a-Si₀.₇₉Ca₀.₂₁O₁.₇₉; r2SCAN+rVV10 (remark: a learned potential made the glass); ⟨Z*⟩ of Ca: 2.31 e; ⟨Z*⟩ of O: -1.66 e; ⟨Z*⟩ of Si: 3.16 e
a-Si₀.₇₃Al₀.₂₇OxNy (N/(N+O) = 0.63); r2SCAN+rVV10 (remark: a learned potential made the glass); ⟨Z*⟩ of Al: 2.85 e; ⟨Z*⟩ of N: -2.32 e; ⟨Z*⟩ of O: -1.96 e; ⟨Z*⟩ of Si: 3.21 e
a-As₂₇Sb₂₃Se₅₀; r2SCAN+rVV10 (remark: a learned potential made the glass); ⟨Z*⟩ of As: 0.81 e; ⟨Z*⟩ of Sb: 2.99 e; ⟨Z*⟩ of Se: -1.76 e
amorphous ITO (Sn:In = 79:21); r2SCAN+rVV10 (remark: a learned potential made the glass); ⟨Z*⟩ of In: 3.44 e; ⟨Z*⟩ of O: -2.10 e; ⟨Z*⟩ of Sn: 4.12 e